Within r2SCAN meta-GGA, AgF5Sn (space group No. 15) is found to have a strongest IR peak position of 606 1/cm, an IIR of the strongest band of 298 km/mol, a total IR intensity of 1409 km/mol and a frequency of the highest polar LO mode of 652 1/cm.
Within r2SCAN+U and HSE06, Sr2FeAsO6 (space group Fm-3m) is found to have a strongest IR peak position of 235 1/cm, an IIR of the strongest band of 5510 km/mol, a total IR intensity of 10823 km/mol and a frequency of the highest polar LO mode of 743 1/cm.
Within r2SCAN+rVV10 and r2SCAN, Ag2STe3Y2 (space group No. 8) is found to have a strongest IR peak position of 268 1/cm, an IIR of the strongest band of 624 km/mol, a total IR intensity of 2764 km/mol and a frequency of the highest polar LO mode of 299 1/cm.
Within r2SCAN meta-GGA, BiZn2VO6 (space group P-1) is found to have a strongest IR peak position of 739 1/cm, an IIR of the strongest band of 1268 km/mol, a total IR intensity of 7768 km/mol and a frequency of the highest polar LO mode of 916 1/cm.
Within r2SCAN+U and HSE06, MnO8P2W (space group No. 11) is found to have a strongest IR peak position of 1075 1/cm, an IIR of the strongest band of 1833 km/mol, a total IR intensity of 9487 km/mol and a frequency of the highest polar LO mode of 1294 1/cm.
GdSe2Tl (space group No. 166) was studied in r2SCAN+rVV10 and PBEsol, where its strongest IR peak position equals 127 1/cm, its IIR of the strongest band equals 662 km/mol, its total IR intensity equals 990 km/mol and its frequency of the highest polar LO mode equals 191 1/cm.
CsLaP4O12 (space group P21) was studied in r2SCAN meta-GGA, where its strongest IR peak position equals 935 1/cm, its IIR of the strongest band equals 1621 km/mol, its total IR intensity equals 13095 km/mol and its frequency of the highest polar LO mode equals 1341 1/cm.
CrS3Si (space group No. 148) was studied in r2SCAN+rVV10 and HSE06, where its strongest IR peak position equals 538 1/cm, its IIR of the strongest band equals 824 km/mol, its total IR intensity equals 1384 km/mol and its frequency of the highest polar LO mode equals 565 1/cm.